DFT results

formula	symmetry	theory	remark	result
Y3Zr	Pmm2	DFT-PBEsol	-	unit cell volume (Z = 1) 113.9 Å³; volume per atom 28.46 Å³
Li1 P3 Zn4	R-3m, No. 166	DFT-r2SCAN	-	cell volume (hexagonal axes, 24 atoms) 416.4 Å³
La2NiGa10	I4/mmm	DFT-PBE	-	volume of the unit cell 507.0 Å³; number of formula units Z 2
Co2 Fe1 Ni4 Pd1	P-4m2, No. 115	EAM (force field)	-	volume of the unit cell 92.99 Å³; number of atoms in the cell 8
Ta2RhNiCu2Al2	P-4m2	r2SCAN+rVV10	-	volume of the unit cell 110.6 Å³; number of atoms in the cell 8
Cs1 Hg1 Se3 Y1	Cmcm, No. 63	DFT-PBEsol	-	unit cell volume (Z = 4) 730.8 Å³
HgGeS	P3m1	BEEF-vdW	-	volume of the unit cell (3 atoms) 90.10 Å³
Ir1 Na4 O6 Ru1	C2, No. 5	DFT-PBEsol	-	unit cell volume (24 atoms) 268.8 Å³; volume per atom 11.20 Å³
C2 Ca1 F6 O6 S2	R-3, No. 148	HSE06+D3	-	conventional cell volume (hexagonal axes, 51 atoms) 798.5 Å³
Cr1 Pt12	Im-3, No. 204	SevenNet-l3i5 (machine-learned potential)	not the ground state	cell volume V (Z = 2) 413.2 Å³
Al4 N6 Sc9	C2/m, No. 12	DFT-r2SCAN	-	volume of the conventional unit cell (Z = 6) 1614 Å³; volume per atom 14.16 Å³
Cs1 Fe1 O4 Si1	F-43m, No. 216	r2SCAN+U	-	unit cell volume (Z = 4) 518.3 Å³
Cu2 O2 Zn1	P21, No. 4	DFT-r2SCAN	-	volume of the unit cell (80 atoms) 971.2 Å³; volume per atom 12.14 Å³
RuCuAl4	I422	DFT-r2SCAN	-	cell volume V (Z = 2) 181.8 Å³
Ga3 Hf3 U2	P63/mcm, No. 193	DFT-r2SCAN	-	cell volume V (Z = 2) 330.7 Å³
lead metaniobate (PbNb2O6)	R3, No. 146	DFT-r2SCAN	-	conventional cell volume (hexagonal axes) 1113 Å³; number of atoms in the cell 81